1. Pt3Pd5Ge8 [#6]: MACE-MPA-0 (machine-learned potential) unit cell volume (Z = 1) 265.7 Å³, volume per atom 16.61 Å³